DFT results

Formula; Symmetry; Case; Method; Remark; Result
YSb3S6; P2_1/m, no. 11; -; r2SCAN+rVV10; -; "formation energy relative to the convex hull 4 meV atom⁻¹; atomization energy per atom 3.96 eV atom⁻¹; density ρ 4.40 g/cm3; formation enthalpy with spin-orbit coupling -0.835 eV atom⁻¹"
CaAuSi2; P2_1/m, no. 11; -; DFT (r2SCAN); -; bulk elastic modulus 88 GPa
Sb2S3(101) [Pnma] with a CuAlS2(110) [I-42d] overlayer; -; -; r2SCAN+rVV10; -; "work of separation per unit area 0.66 J m-2; minimum distance across the interface d_min 2.24 Å; interface dipole barrier 0.49 eV"
I4/mcm SrS2(112) on P-4m2 Ga2AsP(001) [zincblende (100)]; -; -; r2SCAN+rVV10 with HSE06 band edges; -; "valence-band edge of SrS2 above that of Ga2AsP -0.37 eV; conduction-band edge of SrS2 above that of Ga2AsP 0.24 eV"
dittmarite-type NH4CoPO4·H2O; -; (100) slab, outermost layer O, subsurface 2 H, from the bulk band edges; hybrid DFT (HSE06); -; E_vac − E_CBM 2.06 eV
SrLaPt2; P21/m; -; DFT (r2SCAN); -; cell volume per atom 25.9 Å³/atom
CoNbO4; C2/m; -; DFT (r2SCAN); -; "density ρ 5.10 g/cm3; decomposition energy (negative if stable) 38 meV atom⁻¹; atomization energy per atom 5.95 eV atom⁻¹"
Ti3VO8; Immm, no. 71; -; PBEsol+DMFT; -; "maximum long-time d-shell magnetic moment in the paramagnetic phase 0.971 μB; instantaneous d-shell moment (maximum over sites) 1.542 μB"
P4/nmm HfSiS(001) on P-4m2 AlInP2(001) [zincblende (100)]; -; -; r2SCAN+rVV10; this method failed a lab check: work of separation; work of separation per unit area 0.362 J m-2
LiSnCl3; Pm; -; hybrid DFT (HSE06); -; cell volume per atom 29.2 Å³/atom
Ca3GaGe3; Imm2; -; DFT (r2SCAN); -; "N_3d(EF) of Ca in states/(eV·Ca atom) 0.37; N_4s(EF) of Ga in states/(eV·Ga atom) 0.066; N_4p(EF) of Ga in states/(eV·Ga atom) 0.33; N_4s(EF) of Ge in states/(eV·Ge atom) 0.035; N_4p(EF) of Ge in states/(eV·Ge atom) 0.23"
α-AgSbS2; C2/c; F on S's site, site 8f at 0.14 0.15 0.7, in the growth that favours it most; r2SCAN with HSE06 band edges; -; "formation energy (charge +1, Fermi level at VBM) -0.32 eV; formation energy (charge -1, Fermi level at VBM) 2.41 eV"
In8Al2P8BiSb; Pm; -; DFT (r2SCAN); -; E_f -0.32 eV atom⁻¹
CaSbF6; R-3, no. 148; -; DFT (r2SCAN); -; "formation energy relative to the convex hull 155 meV atom⁻¹; atomization energy per atom 4.25 eV atom⁻¹; density ρ 3.27 g/cm3; formation enthalpy with spin-orbit coupling -3.004 eV atom⁻¹"
NiCoGeO4; P4_122, no. 91; -; hybrid DFT (HSE06); -; "max. abs. magnetic moment per Co atom (within atomic spheres) 2.52 μB; max. abs. magnetic moment per Ni atom (within atomic spheres) 1.69 μB"
CaCuAs; Pnma, no. 62; -; DFT (r2SCAN); -; net magnetic moment μ 0.00 μ_B/atom
LaPS4; I41/acd; -; r2SCAN+rVV10; -; "percent change in lattice parameter a per 1% change in volume 0.40; % change in c per 1% change in cell volume 0.21"
Ac2CdBr8; C2/m, no. 12; -; r2SCAN+rVV10; -; "formation energy relative to the convex hull 59 meV atom⁻¹; atomization energy per atom 3.86 eV atom⁻¹; density ρ 5.53 g/cm3; formation enthalpy with spin-orbit coupling -1.961 eV atom⁻¹"
MnAs2S4; C2/m, no. 12; -; r2SCAN+rVV10; -; elastic tensor component C46 -0.7 GPa
Ca2Ru2Al; Immm, no. 71; -; DFT (r2SCAN); -; "interband contribution to ε2 at 0.5 eV 26; interband contribution to ε2 at 0.75 eV 14; interband contribution to ε2 at 1 eV 19; interband contribution to ε2 at 1.25 eV 19; interband contribution to ε2 at 1.5 eV 20; interband contribution to ε2 at 2 eV 19"
Ag3Zn7Al2; P2/m, no. 10; -; DFT (r2SCAN); -; D(EF) 0.22 per eV per atom
Ca3In2Ge4; C2/m, no. 12; -; DFT (r2SCAN); -; "principal EFG component Vzz at the In site 8.86 ×10²¹ V/m²; In-site field-gradient asymmetry parameter 0.48; magnitude of CQ(In) 165 MHz; maximum indium nuclear quadrupole resonance (NQR) frequency 27.1 MHz"
Ca3Zn8Ga3; Immm; -; DFT (r2SCAN); -; "energy width ΔE of the hyperbolic window 0.00 eV; average interband dielectric loss factor ε″ over the 800–2500 nm band 59"
Cd4P2I3; Pbca; -; revPBE; -; calculated energy gap 1.37 eV